First-principles data

Compound, Space group, Functional, Frequency of the most intense IR-active phonon [1/cm], Integrated IR intensity (strongest peak) [km/mol], Total integrated IR intensity [km/mol], Highest polar longitudinal optical phonon frequency [1/cm]
Li6Zr6HCl18, P1, r2SCAN and HSE06, 204, 692, 8045, 814
Pb2HgCrO6, P-1, r2SCAN+rVV10 and r2SCAN, 854, 1216, 6620, 943
BaSrPdO3, Imm2, r²SCAN, 555, 1172, 3959, 645
Sr4Ru2O9, P321, r2SCAN and HSE06, 675, 2004, 11564, 777